Calculated properties

[PBE] BaAgSb (P63/mmc, hexagonal): ΔHf = -0.80 eV/atom
[PBEsol] PdBiSb (P213, cubic): logarithmically averaged phonon energy ħω_log = 8.4 meV, intrinsic London penetration depth = 71 nm, clean-limit coherence length = 4813 nm, λ × mean-squared phonon energy = 52 meV²
[r²SCAN] SrCa2Cu2N3 (I4/mmm, tetragonal) (remark: the magnetic order is undecided): magnetic moment per atom = 0.00 μB per atom
[HSEsol] AgSbBr6 (R-3): cell volume per atom = 29.5 Å^3/atom
[r²SCAN] V3PTe3 (P63/m, hexagonal): calculated density = 5.73 g/cm3, cohesion energy = 4.08 eV/atom
[GW (G₀W₀@PBEsol)] B3 BeS: calculated energy gap = 4.44 eV; vs experimental value: band gap 5.5 eV
[r2SCAN+D4] Li3Rh (P6/mmm, hexagonal): largest local moment = 0.59 Bohr magnetons, saturation magnetization = 0.12 T, abs(P(EF)) = 24 %, energy of the lowest non-ferromagnetic order relative to the ferromagnetic state = 6 meV per magnetic atom
[HSEsol] K2PdAs2 (Cmcm, orthorhombic): cell volume per atom = 29.1 Å^3/atom
[PBEsol] vacancy-ordered double perovskite Cs2TeCl6 (Fm-3m): frequency of the lowest Γ-point optical mode (negative values denote imaginary frequencies) = 42.81 1/cm
[PBEsol] high-temperature clinoenstatite (MgSiO3) (C2/c): hole eff. mass (directional harmonic avg.) = 3.323 m_e
[r²SCAN] Rh3InSnSe2 (R-3m, rhombohedral): cell volume per atom = 18.8 Å^3/atom
[r²SCAN] BaFe2O4 (Cmc21, orthorhombic): largest local moment = 3.48 Bohr magnetons, saturation magnetization = 0.00 T, energy of the lowest non-ferromagnetic order relative to the ferromagnetic state = -451.8 meV per magnetic atom; vs experimental value: ordered moment 4.58 μB (for Fe)
[PET-OMAD-S (machine-learned potential)] rutile SnO2 (P42/mnm), at 3 GPa: frequency of the lowest Γ-point optical mode (negative values denote imaginary frequencies) = 32.36 1/cm
[r²SCAN] CaTiOF4 (C2/c): magnetic moment per atom = 0.00 μB per atom
[r2SCAN+rVV10] FeCoPt2 (P4/mmm): largest local moment = 3.26 Bohr magnetons, abs(P(EF)) = 55 %
[PBEsol] AgRu (Ama2, orthorhombic): calculated density = 11.48 g/cm3, ⟨dNN⟩ = 2.610 Å, lattice parameter along the a axis = 4.348 Å, b = 9.433 Å, unit-cell parameter c = 5.895 Å
[HSE06] BaCuSb (P63/mmc): magnetic moment per atom = 0.00 μB per atom
[r2SCAN+rVV10] HfTiF6 (R-3): magnetic moment per atom = 0.25 μB per atom
[r2SCAN+U] Mn2TcF6 (P-31m, trigonal): calculated density = 4.20 g/cm3
[r²SCAN] Sr3Lu2O2F8 (C2/m, monoclinic): cell volume per atom = 14.8 Å^3/atom
[anisotropic Eliashberg theory in PBEsol] TaNb2Sn (P42/mmc): critical temperature within the anisotropic Migdal–Eliashberg formalism = 14.2 K; vs experimental value: TaNb2Sn (Pm-3n): superconducting temperature 16.4 K
[r²SCAN] La2Cu2Cd (P4/mbm, tetragonal): calculated energy gap = 0.00 eV
[r²SCAN] Ca2MnOsO6 (P21/c): largest local moment = 3.07 Bohr magnetons, saturation magnetization = 0.10 T, abs(P(EF)) = 100 %, energy of the lowest non-ferromagnetic order relative to the ferromagnetic state = -163.3 meV per magnetic atom
[rSCAN] zinc-blende ZnS (F-43m), at 7.5 GPa: electron effective mass = 0.21 m_e; vs experimental value: ZnS (zincblende, F-43m) at ambient pressure: electron mass 0.3 m_e (298 K)